PET-OMAD-S (machine-learned potential) predicts that Li2VNbO6 [R-3] has a volume of the conventional unit cell (hexagonal axes) of 294.2 Å³ and a number of formula units Z of 3.

mBEEF gives Au<sub>2</sub>BaSi [Pmmn] a conventional cell volume (Z = 2) of 199.2 Å³.

PET-MAD-S 1.6 (machine-learned potential) predicts that BiCuNa<sub>2</sub> [Cmcm] has a unit cell volume (Z = 4) of 407.6 Å³.

MACE-MPA-0 (machine-learned potential) predicts that Ga<sub>2</sub>InAsSb<sub>2</sub> [P3m1] has a unit cell volume (Z = 1) of 179.8 Å³.